Computed values

According to DD-RSH-CAM, a silicon-on-arsenic substitution (Si_As) in tetragonal diarsenic pentoxide (at (0.72, 0.72, 0), Wyckoff 4a) (remark: further charges may be stable) has a trap level E_t − E_v (-1/0) of 2.28 eV and a trap depth E_c − E_t (-1/0) of 3.56 eV.

At the r2SCAN+rVV10 level, amorphous Hf80Lu12Ti8 oxide (remark: a learned potential made the glass) shows a mean Born effective charge of hafnium of 5.01 e, a mean Born effective charge of lutetium of 3.89 e, a mean Born effective charge of oxygen of -2.51 e and a mean Born effective charge of titanium of 4.81 e.

At the r2SCAN+rVV10 level, HgC4N2H4Br2 (space group C2/m) shows an effective mass of holes at 2° to the c-axis of 0.50 m0, a hole effective mass along b of 5.6 m0 and an effective hole mass along a direction tilted 2° from the normal to the b–c plane of 12 m0.

According to DFT-HSE06, IrPdSi2 (space group Pmn21) has a calculated energy gap of 0.00 eV.

At the DFT-r2SCAN level, Mg2Rh2Zn (space group P4/mbm) shows a reflectance at a wavelength of 450 nm of 48 %, a reflectance at a wavelength of 550 nm of 55 %, a reflectance at a wavelength of 633 nm of 58 % and a reflectance at a wavelength of 650 nm of 59 %.

At the r2SCAN+rVV10 level, Imm2 Cu2SnTe3(010) on Pm-3m HoHg(110) shows a work of separation of 1.46 J/m^2, a minimum interfacial distance of 2.87 Å and a V_CPD of 0.593 eV.

At the DFT-r2SCAN level, CaLa3In4 (space group P4/mmm) shows a modulus of hydrostatic compression of 46.1 GPa.

According to DFT-r2SCAN, V2MoB6 (space group P6/mmm) has a reflectance at a wavelength of 450 nm of 49 %, a reflectance at a wavelength of 550 nm of 56 %, a reflectance at a wavelength of 633 nm of 70 % and a reflectance at a wavelength of 650 nm of 73 %.

At the DFT-r2SCAN level, Ca2Au6In (space group P-3m1) shows an interband part of Im ε(ω) at a photon energy of 0.5 eV of 74, an interband part of Im ε(ω) at a photon energy of 0.75 eV of 64, an interband part of Im ε(ω) at a photon energy of 1 eV of 51, an interband part of Im ε(ω) at a photon energy of 1.25 eV of 35, an interband part of Im ε(ω) at a photon energy of 1.5 eV of 26 and an interband part of Im ε(ω) at a photon energy of 2 eV of 14.

At the r2SCAN with spin–orbit coupling level, holes in lanthanum heptatantalate (LaTa7O19) (space group P-6c2) (remark: The holes are so heavy that they may hop rather than move in bands, which the calculation assumes) shows a maximum S²σ/τ at 300 K of 5.9 ×10¹⁰ W/(m K² s), a maximum S²σ/τ at 600 K of 10 ×10¹⁰ W/(m K² s) and a maximum S²σ/τ at 900 K of 15 ×10¹⁰ W/(m K² s).

At the r2SCAN with spin–orbit coupling level, holes in laurionite-type barium hydroxide iodide shows a maximum S²σ/τ at 300 K of 9.1 ×10¹⁰ W/(m K² s), a maximum S²σ/τ at 600 K of 22 ×10¹⁰ W/(m K² s) and a maximum S²σ/τ at 900 K of 29 ×10¹⁰ W/(m K² s).

At the DFT-r2SCAN level, TaCo4Zn (space group F-43m) shows a Co–Co nearest-neighbor distance of 2.34 Å, a Co–Zn nearest-neighbor distance of 2.76 Å and a Ta–Co nearest-neighbor distance of 2.76 Å.

At the DFT-r2SCAN level, Ta3Mo3B4 (space group Amm2) shows an unscreened free-carrier plasma energy ħω_p of 4.23 eV, a minimum principal-axis bare plasma energy ħω_p,min of 3.97 eV, a solar absorptance of an opaque sample of 42 %, a daylight transmittance of a 10 nm film of 19 %, a spectral width of the indefinite-permittivity range of 0.00 eV and an average imaginary part of the interband relative permittivity (800–2500 nm) of 41.

According to r2SCAN+rVV10, Tl2NpBr6 (space group P-31m) has a Np magnetic moment of 2.98 μ_B.

At the DFT-r2SCAN level, NiAs-type titanium arsenide (space group P63/mmc) shows an unscreened free-carrier plasma energy ħω_p of 3.50 eV, a minimum principal-axis bare plasma energy ħω_p,min of 2.98 eV, a lowest plasmon energy of 19.81 eV, a solar absorptance of an opaque sample of 51 %, a daylight transmittance of a 10 nm film of 29 % and a spectral width of the indefinite-permittivity range of 0.00 eV.

At the DFT-r2SCAN level, HfPt5As (space group P4/mmm) shows a DOS(E_F) (with SOC) of 0.40 per eV per atom.